Simulation summary

Calculations on In4N3As in Pmm2 with DFT-HSE06 yield a density of states within about 0.2 eV of the Fermi level of 0.074 states/eV per atom.
Calculations on Sr₃Ga₂O₆ in No. 139 with DFT-HSE06 yield a formation energy of -2.5 eV per atom.
Calculations on C₂Cl₁₆Si₆ in No. 2 (at a pressure of 1.5 GPa) with GW (G0W0@r2SCAN) yield a calculated smallest direct gap of 7.308 eV.
With DFT-r2SCAN, we obtain for MgP₂ in No. 96 (600 K) a frequency below which heat is carried (50%) of 55 cm-1 and a frequency below which heat is carried (90%) of 106 cm-1.
Calculations on I41/amd LuPO4(100) on P42/mnm TiO2(110) with r2SCAN+rVV10 with HSE06 band edges yield a valence offset (film less substrate) of -1.24 eV and a conduction offset (film less substrate) of 3.68 eV.
With r2SCAN with HSE06 band edges, we obtain for a native Sc interstitial (Scᵢ) in Sc₁₁Nb₃O₂₄ in No. 1 (remark: further charges may be stable) an emission width at 300 K (hole capture at charge +2) of 0.61 eV.
With DFT-PBEsol, we obtain for Sr₃SnSe₄ in No. 65 (remark: without LO-TO splitting) a highest zone-center phonon of 164 cm⁻¹.
Calculations on SO2 in P212121 (+3% shear strain between [001] and [010]) with HSE06+BSE yield a binding energy of the lowest direct exciton of 3.628 eV and an energy of the lowest bright exciton of 3.302 eV.
With r2SCAN+SOC, we obtain for YCoSi in No. 129 a magnetic moment of 0.1 μB per atom.
With DFT-r2SCAN, we obtain for YbPtP in P-6m2 a nearest neighbours (Pt–P) of 2.35 Å and a nearest neighbours (Yb–Pt) of 3.08 Å.
Calculations on C₁₄H₁₀N₆ in No. 2 with r2SCAN+rVV10 yield a mean Bader basin volume (C) of 10.1 Å³, a mean Bader basin volume (H) of 6.3 Å³ and a mean Bader basin volume (N) of 14.7 Å³.
Calculations on Sn on In's site in InPS4 in I-4 with r2SCAN with HSE06 band edges (remark: further charges may be stable) yield a zero phonon line (hole capture at charge -1) of 1.85 eV, a relaxation energy (hole capture at charge -1) of 0.76 eV, a mean phonon energy (hole capture at charge -1) of 23 meV, a lower bound on the Huang Rhys factor (hole capture at charge -1) of 33.2, a classical barrier to nonradiative capture (hole capture at charge -1) of 0.39 eV and an emission peak if radiative (hole capture at charge -1) of 1.09 eV.